{"formula": "cubic iron palladium carbide Fe3PdC", "sg": "No. 221", "xc": "PBEsol+DMFT", "electronic specific-heat coefficient γ [mJ/(mol K²)]": 101.65}
{"formula": "orthorhombic scandium iridium selenide Sc7Ir2Se2", "sg": "No. 44", "xc": "r2SCAN", "E_above_hull [meV/atom]": 0.0, "cohesive energy [eV per atom]": 5.48, "DOS(E_F) [per eV per atom]": 0.51, "Sommerfeld constant without mass enhancement [mJ/(mol K²)]": 13.3, "ρ_calc [g/cm^3]": 6.37, "ΔH_f (incl. SOC) [eV per atom]": -1.161}